Computed values

Crystal	Symmetry	Method	Result
orthorhombic IrErGe	Pnma, #62	DFT (r2SCAN)	shear modulus 74 GPa; Young's modulus 190 GPa
KPdHfF7	Pnna	DFT (r2SCAN)	energy above hull 16 meV/atom; cohesive energy 4.86 eV/atom; density 5.29 g/cm³; formation energy with spin-orbit coupling -3.110 eV/atom
Cs3LaCe2Te6	C2/m	hybrid DFT (HSE06)	computed band gap 2.2 eV
B33 PdZr	-	DFT (LDA)	density of states within about 0.2 eV of the Fermi level 0.750 states/eV per atom; mean Fermi velocity 2.897 10⁵ m/s